formula; space group; functional; wavenumber of the lowest-lying optical phonon at the Brillouin zone centre (negative if imaginary) [cm⁻¹]
Pd3Sn; Pmmn; r2SCAN meta-GGA; 63.55